## LaSc8 in No. 139
DFT (r2SCAN) results
electrons outside the atoms per formula unit: 0.17